r2SCAN+rVV10 predicts that RuPo2 (C2/m) has a G-modulus of 31 GPa and a Young's modulus of elasticity of 81 GPa.
PET-OMat-S (machine-learned potential) gives tetragonal TaMo5Pt2 (P-4m2, #115) a modulus of rigidity (Hill average) of 75.37 GPa, a Young's modulus (Voigt–Reuss–Hill average) of 204.7 GPa, a single-crystal elastic constant C11 of 393.1 GPa, a single-crystal elastic constant C12 of 172.5 GPa, a single-crystal elastic constant C13 of 159.3 GPa and a single-crystal elastic constant C33 of 390.9 GPa.
DFT-PBEsol predicts that Ti2AlC MAX phase (P6_3/mmc, #194) (+0.75% biaxial strain in the (0001) plane) has a N(E) within ~0.2 eV of E_F of 0.337 states/eV per atom, an E(ε) − E(0) of 1.639 meV atom⁻¹ and a mean in-plane stress (negative in compression) of 2.591 GPa.
DFT-r2SCAN gives C15 ZrW2 a λ of 0.207 and an electron mean free path (EMFP) at room temperature of 15.85 nm.
DFT-PBE predicts that K2PtC2 (P-3m1) has a theoretical E_g of 0.97 eV.
DFT-PBE gives hexagonal Au2PdSn (P-6m2, #187) a N(E) within ~0.2 eV of E_F of 0.481 states/eV per atom and an average electron speed at the Fermi level of 6.720 10⁵ m/s.
MACE-MPA-0 (machine-learned potential) gives cubic TaWNbRu (F-43m, #216) a lowest zone-centre optic mode frequency (negative when imaginary) of 132.8 cm-1.
DFT-PBEsol gives cubic In4As3N (P-43m, #215) a bulk modulus K of 67 GPa.
DFT-HSE06 gives rhombohedral KInO2 (R-3m, #166) a theoretical smallest direct band-gap energy E_g,dir of 3.87 eV, a mass density of 5.33 g cm⁻³ and an E_hull (compound itself excluded from the hull) of -91 meV atom⁻¹.
r2SCAN+rVV10 gives monoclinic Rb3YBr6 (P2_1/c, #14) a V/N of 37.8 Å³ per atom.
DFT-r2SCAN gives BaPd2H (Fd-3m) a mass density of 8.08 g cm⁻³, a crystal binding energy relative to isolated atoms of 3.66 eV/atom and a total density of states (TDOS) at E_F of 0.128 per eV per atom.
optB88-vdW predicts that cubic Mg4AgAu3Sb4 (P-43m, #215) (remark: doubtful: it includes the strain energy of another functional's geometry) has a ΔH_f of -0.31 eV/atom.
DFT-r2SCAN predicts that rhombohedral LaCuH6 (R-3m, #166) has a mass density of 4.67 g cm⁻³, a crystal binding energy relative to isolated atoms of 2.83 eV/atom and a total density of states (TDOS) at E_F of 0.302 per eV per atom.
r2SCAN+rVV10 predicts that monoclinic BiCuHgS3 (Pc, #7) has a theoretical E_g of 0.51 eV.
DFT-r2SCAN gives orthorhombic BaSrO4 (Pmmn, #59) (2 + 2 superlattice) a ΔH_f of -2.08 eV/atom.
r2SCAN predicts that the 1:1:1 Cl/H/SiH3-terminated Si(111) surface (ε = −2.5%) has an ionisation potential I_p of 4.87 eV and an electron affinity (EA) of 4.40 eV.